Within optB86b-vdW, K₂CuP (space group Cmcm) is found to have a V/N of 25.5 Å³/atom.